DFT results

Task: estimate the r2SCAN meta-GGA result for Hf6PdCu (I4/mmm).
Answer: colour CIELAB (L*) 83, colour CIELAB (a*) -2, colour CIELAB (b*) 8 and colour CIELAB (C*) 8